Computed values

- α-quartz silica [P3_221], complex of a substitutional tin impurity at the silicon site and a substitutional sulfur impurity at the oxygen site: HSE06 total magnetisation (charge state +1) 1 Bohr magnetons, total magnetisation (charge state 0) 0 Bohr magnetons
- m-hafnia, complex of a substitutional yttrium impurity at the hafnium site and a substitutional nitrogen impurity at the oxygen site: HSE06 total magnetisation (charge state +4) 0 Bohr magnetons, total magnetisation (charge state +3) 1 Bohr magnetons, total magnetisation (charge state -2) 0 Bohr magnetons
- wurtzite beryllium oxide, complex of a hydrogen interstitial defect and an oxygen vacancy: HSE06 total magnetisation (charge state +3) 0 Bohr magnetons, total magnetisation (charge state -1) 0 Bohr magnetons, total magnetisation (charge state -3) 0 Bohr magnetons
- α-Al2O3 [R-3c], C on Al's site next to Si on Al's site: HSE06 (remark: C_Al–Si_Al(-3) has rearranged away from the named sites; the host may rearrange around C_Al–Si_Al(-3)) total magnetisation (charge state -3) 1 Bohr magnetons
- 4H-silicon carbide, complex of an oxygen interstitial defect and a silicon vacancy: HSE06 (remark: v_Si–O_i(0) can rearrange into a lower defect; v_Si–O_i can rearrange into a lower defect; another spin is within 0.1 eV) total magnetisation (charge state 0) 0 Bohr magnetons
- w-aluminum nitride, complex of an aluminum vacancy and a substitutional beryllium impurity at the aluminum site: HSE06 (remark: Be_Al–v_Al(+2) can rearrange into a lower defect; the host may rearrange around Be_Al–v_Al(+2); Be_Al–v_Al can rearrange into a lower defect) total magnetisation (charge state +2) 2 Bohr magnetons
- monoclinic zirconium dioxide, complex of a substitutional magnesium impurity at the zirconium site and a substitutional calcium impurity at the zirconium site: HSE06 (remark: the host may rearrange around Ca_Zr–Mg_Zr(0)) total magnetisation (charge state 0) 0 Bohr magnetons
- sphalerite zinc telluride, complex of a hydrogen interstitial defect and a zinc vacancy: HSE06 (remark: v_Zn–H_i(-3) is lower with its parts further apart) total magnetisation (charge state -3) 0 Bohr magnetons
- zinc-blende InP [F-43m], Mg on In's site next to a vacancy of In: HSE06 (remark: Mg_In–v_In can rearrange into a lower defect) total magnetisation (charge state -3) 1 Bohr magnetons
- c-silicon, complex of a chlorine interstitial defect and an antimony substitutional: HSE06 (remark: Sb_Si–Cl_i(+2) is lower with its parts further apart) total magnetisation (charge state +2) 0 Bohr magnetons
- zincblende gallium phosphide [F-43m], phosphorus–gallium divacancy: HSE06 (remark: the host may rearrange around v_Ga–v_P(-4)) total magnetisation (charge state -4) 0 Bohr magnetons
- diamond-cubic germanium [Fd-3m], complex of a tin substitutional and a carbon substitutional: HSE06 total magnetisation (charge state 0) 0 Bohr magnetons